CePaO4 [I41/amd] | r2SCAN meta-GGA | DOS(EF) (with SOC) 0.39 per eV per atom
cadmium sulfide (0001)B (P63mc)/indium arsenide (111)A (F-43m) interface | r2SCAN+rVV10 | W_sep 1.42 J/m^2 | shortest interfacial contact distance 2.58 Å | interface dipole Δ 0.150 eV
Sn2Se3 [P-3m1] | PBEsol with spin–orbit coupling | superconducting energy gap 0.42 meV | relative spread of the superconducting gap 63 % | London penetration depth λL 77 nm | superconducting coherence length 160 nm | renormalized Sommerfeld coefficient γ0(1 + λep) 7.2 mJ/(K² mol of formula units) | DOS at EF summed over both spin channels 0.35 per eV per atom
BaAu2(SO4)4 [C2/m, #12], free carriers (electrons) | r2SCAN with spin–orbit coupling (remark: The electrons are so heavy that they may hop rather than move in bands, which the calculation assumes) | Seebeck coefficient at 300 K and a carrier concentration of 1e+18 cm⁻³ -750 uV/K | Seebeck coefficient at 300 K and a carrier concentration of 1e+19 cm⁻³ -552 uV/K | Seebeck coefficient at 300 K and a carrier concentration of 1e+20 cm⁻³ -352 uV/K | Seebeck coefficient at 300 K and a carrier concentration of 1e+21 cm⁻³ -144 uV/K
MgSnO3 [R3c, #161], oxygen self-interstitial (O_{i}) | HSE06 hybrid DFT | (2+/1+) double donor level above the valence band 0.97 eV | (2+/1+) double donor level below the conduction band 3.17 eV | (1+/0) donor level above the valence band 1.19 eV | (1+/0) donor level below the conduction band 2.96 eV | (0/2-) transition level above the valence band 3.51 eV | (0/2-) transition level below the conduction band 0.63 eV
Cr(PO4)F [P-1, #2] | r2SCAN+U | CBM effective mass 1.20 mₑ
Tl6SeSF2 [P1, #1] | r2SCAN+rVV10 | 6s-projected electron count per Tl site in the occupied bands 1.7 | occupied Tl 6s band centre relative to the VBM -4.60 eV | 6p-projected electron count per Tl site in the occupied bands 0.9 | occupied Tl 6p band centre relative to the VBM -3.17 eV | 4p-projected electron count per Se site in the occupied bands 4.5 | occupied Se 4p band centre relative to the VBM -1.90 eV
Li4CuTeO6 [C2, #5] | r2SCAN+U | 2p-projected electron count per O site in the occupied bands 5.2 | occupied O 2p band centre relative to the VBM -2.71 eV
ZnSiSbAs [I212121] | PET-MAD-S 1.6 (machine-learned potential) | ΔEf -0.12 eV atom⁻¹
V3Cr2Ru (1 0 1) surface [P4/mmm, #123], 5.5 Å thin film | HSEsol | electron work function 3.93 eV
α-AlF3 [R-3c], F vacancy | r2SCAN with HSE06 band edges | 300 K emission peak width (FWHM) for capture of a VBM hole by the 0 charge state 1.06 eV
Pt2AlSn [P21/m, #11] | r2SCAN meta-GGA | unscreened intraband plasma energy 6.41 eV | lowest bare plasma energy over all polarisations 4.98 eV | lowest plasmon energy ħω_pl 17.46 eV | −ε1/ε2 at 633 nm 0.50 | solar absorptivity of the opaque material 36 % | visible light transmittance of a 10 nm film 37 %